GeO8Zr3 (No. 121) by r2SCAN, from the elastic constants -> polycrystalline longitudinal sound velocity 7.14 km s⁻¹, shear-wave speed in the polycrystal 3.28 km s⁻¹, Debye characteristic temperature from elastic data 476 K
Au2Cu5Pd (No. 139) by DFT (r2SCAN) -> CIELAB lightness L* 85, a* 0.00, b* value 8, chroma C* 8
Cs2Na2Se4Th (No. 12) by r2SCAN+rVV10 -> formation energy relative to the convex hull 27 meV atom⁻¹, cohesive energy (E_coh) 3.95 eV atom⁻¹, ρ 4.86 g cm⁻³, E_form (SOC) -1.623 eV atom⁻¹
F7NOS (No. 1) by rev-vdW-DF2 -> volume 14.8 Å3/atom